Calculated properties

Within r2SCAN+rVV10, monoclinic Cs2VPoSe2 in C2/m is found to have a hole mass (along b) of 3.8 m_e and a hole mass (along c) of 11 m_e.

Within r2SCAN+rVV10, monoclinic Ba5InTe6 (barium indium telluride) in C2/m is found to have a hole mass (at 7° from c) of 4.9 m_e, a hole mass (at 7° from the normal to the bc plane) of 5.8 m_e and a hole mass (along b) of 6.5 m_e.

Within DFT (r2SCAN), monoclinic Ac2HgPuO8 (actinium mercury plutonium oxide) in P2/m is found to have a hole mass (at 10° from the normal to the ab plane) of 2.5 m_e, a hole mass (at 10° from a) of 5.5 m_e and a hole mass (along b) of 16 m_e.

Within r2SCAN+rVV10, monoclinic CaAuBr4 (calcium gold bromide) in P21/c is found to have a hole mass (at 25° from the normal to the bc plane) of 2.6 m_e, a hole mass (at 6° from [10−1]) of 3.6 m_e and a hole mass (along b) of 20 m_e.

Within r2SCAN+U, monoclinic Tl3UF7 (thallium uranium fluoride) in Cm is found to have a hole mass (at 5° from c) of 46 m_e.

tetragonal Li2MnSnO4 (lithium manganese tin oxide) in I-4m2 was studied in r2SCAN+U, where its hole mass (in the ab plane) equals 3.0 m_e and its hole mass (along c) equals 23 m_e.

C11H6Cl2FN in P-1 was studied in r2SCAN+rVV10, where its hole mass (at 2° from a) equals 1.7 m_e and its hole mass (along b) equals 14 m_e.

Within r2SCAN+rVV10, monoclinic C16H12CdN6S4 in P21/c is found to have a hole mass (at 2° from a) of 2.0 m_e, a hole mass (at 2° from the normal to the ab plane) of 2.8 m_e and a hole mass (along b) of 3.6 m_e.

Within r2SCAN+rVV10, monoclinic C6H6N6O3 in P21/m is found to have a hole mass (along a) of 2.1 m_e and a hole mass (along b) of 2.5 m_e.

Within r2SCAN+rVV10, CsGdHgSe3 in Cmcm is found to have a hole mass (along a) of 0.33 m_e, a hole mass (along c) of 1.6 m_e and a hole mass (along b) of 4.1 m_e.

C15H10F6S2 in P-1 was studied in r2SCAN+rVV10, where its hole mass (at 2° from [1−1−1]) equals 4.3 m_e.

Within DFT (r2SCAN), monoclinic FeZr2S4 (iron zirconium sulfide) in Cm is found to have a hole mass (at 18° from the normal to the bc plane) of 0.48 m_e, a hole mass (at 18° from c) of 1.7 m_e and a hole mass (along b) of 4.9 m_e.